## ordered NiPtSn0.5Si0.5 (P4mm)
r²SCAN results
ε″ (interband, 3 eV): 16
ε″ (interband, 5 eV): 9.3

## Pd3Zn (P6_3/mmc)
r²SCAN results
plasma energy ħω_p: 4.86 eV
square root of the mean-square Fermi velocity: 3.24 ×10⁵ m/s
resistivity–mean free path product (ρλ): 8.24 ×10⁻¹⁶ Ω m²
ħω_p,min: 4.22 eV
maximum plasma frequency: 5.15 eV
electrical resistivity times electron mean free path (ρ·λ) for transport along the best axis: 7.80 ×10⁻¹⁶ Ω m²

## IGZO (P2/m), Mg_Zn–N_O complex, long-range-ordered alloy
PBE0 results
pairing energy (Mg_Zn^{×} + N_O^{×} -> (Mg_Zn–N_O)^{×}, positive means attraction): -0.16 eV
pairing energy (Mg_Zn^{×} + N_O′ -> (Mg_Zn–N_O)′, positive means attraction): -0.08 eV

## AgSCl (Cm)
HSE06 results
calculated band gap: 0.55 eV

## La4ZrN4 (R-3m)
r2SCAN+rVV10 results
width of the hyperbolic region: 0.00 eV
mean imaginary part of the interband dielectric function from 800 to 2500 nm: 23

## TiAlSb (I4/mmm)
r²SCAN results
minimum Al–Sb interatomic distance: 2.73 Å
minimum Ti–Al interatomic distance: 2.79 Å

## 2H-tungsten ditelluride (P6_3/mmc), Tm_W defect, under the most favorable growth conditions for the defect
r2SCAN+rVV10 with HSE06 band edges results
remark: further charges may be stable
ΔEf(q = +1) with the Fermi energy at the VBM: 2.52 eV
ΔEf(q = 0) with the Fermi energy at the VBM: 2.63 eV
ΔEf(q = -1) with the Fermi energy at the VBM: 3.05 eV

## MgPd3Au4 (C222)
r²SCAN results
average volume per atom: 16.3 Å3/atom

## Pt5HgP (P4/mmm)
r²SCAN results
unscreened Drude plasma frequency ħω_p: 4.43 eV
lowest bare plasma energy over all polarisations: 4.02 eV
plasmonic FOM (−Re ε/Im ε) at 633 nm: 0.11
percentage of solar radiation absorbed by an opaque slab: 37 %
daylight transmittance of a 10 nm film: 17 %
width of the hyperbolic region: 0.00 eV

## ZrCuAl2 (P4/mmm)
r²SCAN results
minimum Cu–Al interatomic distance: 2.83 Å
minimum Zr–Al interatomic distance: 2.83 Å

## Zr2IrNi3Si4 (P-4m2)
rVV10 results
remark: doubtful: it includes the strain energy of another functional's geometry
formation energy per atom: -0.73 eV per atom

## Ta3Ge (P42/n), (110) surface, ending in Ta over Ta and TaGe
r²SCAN results
vacuum work function: 3.74 eV